Computed values

r2SCAN meta-GGA gives Ba₇In₁₀ (R3̄m, #166) a bulk resistivity times mean free path along the axis where the product is largest of 78.3 ×10⁻¹⁶ Ω m² and a transport spin polarization of 21 %.